Simulation summary

| compound | symmetry | system | theory | result |
|---|---|---|---|---|
| double perovskite WCdBa2O6 | - | - | PBEsol | lowest zone-centre optic mode frequency (negative when imaginary) -102.7 1/cm; average ε_∞ 4.879; zero-frequency electronic refractive index (directional average) 2.209; extraordinary minus ordinary refractive index 0.000 |
| CsKAsH | P3m1 | - | HSE06 | lowest zone-centre optic mode frequency (negative when imaginary) 42.61 1/cm |
| ZrHf3Ge4Sb4 | I4mm | under 3 GPa | PBEsol | lowest zone-centre optic mode frequency (negative when imaginary) 91.20 1/cm |
| Na2HgCl2Br2 | C2 | - | r2SCAN | lowest zone-centre optic mode frequency (negative when imaginary) -35.91 1/cm |